DFT results

the titanium vanadium oxide Ti2VO4 (Fdd2, orthorhombic) was studied in Meep, on r²SCAN+U with the gap of HSE06, where its wire-grid polarizer extinction ratio at 365 nm equals 9.6 dB and its wire-grid transmission for the passed polarisation at 365 nm equals 73 %.
Within Meep, on r²SCAN, the gallium bismuth antimonide Ga4BiSb3 (R3m, rhombohedral) is found to have a wire-grid polarizer extinction ratio at 365 nm of 56.0 dB and a wire-grid transmission for the passed polarisation at 365 nm of 58 %.
Within Meep, on r²SCAN with the gap of HSE06, Mg3Ni2O4(O2) (C2/m, monoclinic) is found to have a wire-grid polarizer extinction ratio at 365 nm of 0.0 dB and a wire-grid transmission for the passed polarisation at 365 nm of 96 %.
the barium bismuth oxide Ba4Bi3O10 (I4/mmm, tetragonal) was studied in Meep, on r²SCAN, where its wire-grid polarizer extinction ratio at 365 nm equals 4.4 dB and its wire-grid transmission for the passed polarisation at 365 nm equals 81 %.